Calculations on AuGdBaSe3 (Cmcm, No. 63) with r2SCAN+rVV10 yield an elastic constant (C11) of 106 GPa, an elastic constant (C12) of 40.2 GPa, an elastic constant (C13) of 22.7 GPa, an elastic constant (C22) of 76.7 GPa, an elastic constant (C23) of 32.8 GPa and an elastic constant (C33) of 100 GPa.
With r²SCAN, we obtain for Cu8Rb3S6 (C2/m, No. 12) an elastic constant (C11) of 70.7 GPa, an elastic constant (C12) of 28.0 GPa, an elastic constant (C13) of 29.1 GPa, an elastic constant (C22) of 94.7 GPa, an elastic constant (C23) of 26.3 GPa and an elastic constant (C33) of 78.9 GPa.
With r2SCAN+rVV10, we obtain for TiTeS (P3m1) an elastic constant (C11) of 103 GPa, an elastic constant (C12) of 25.7 GPa, an elastic constant (C13) of 10.3 GPa, an elastic constant (C33) of 38.5 GPa, an elastic constant (C44) of 11.4 GPa and an elastic constant (C14) of -3.7 GPa.
With r2SCAN+rVV10, we obtain for MnLa6Sb2 (P-62m, No. 189) an elastic constant (C11) of 69.6 GPa, an elastic constant (C12) of 26.3 GPa, an elastic constant (C13) of 31.0 GPa, an elastic constant (C33) of 64.5 GPa and an elastic constant (C44) of 27.9 GPa.
Calculations on C5H8BrCuF2NO2 (P21/m, No. 11) with r2SCAN+rVV10 yield an elastic constant (C46) of 0.3 GPa.
Calculations on Ta2UOS6Cl6 (P-1, No. 2) with r2SCAN+rVV10 yield an elastic constant (C11) of 30.1 GPa, an elastic constant (C12) of 7.7 GPa, an elastic constant (C13) of 13.7 GPa, an elastic constant (C22) of 23.2 GPa, an elastic constant (C23) of 10.6 GPa and an elastic constant (C33) of 18.9 GPa.
Calculations on In2ZnMg8 (Immm, No. 71) with r²SCAN yield an elastic constant (C44) of 24.3 GPa, an elastic constant (C55) of 12.9 GPa and an elastic constant (C66) of 31.0 GPa.
Calculations on SrCa6La (C2/m) with r²SCAN yield an elastic constant (C44) of 16.4 GPa, an elastic constant (C55) of 9.6 GPa, an elastic constant (C66) of 14.9 GPa, an elastic constant (C15) of -7.1 GPa, an elastic constant (C25) of -1.1 GPa and an elastic constant (C35) of 7.3 GPa.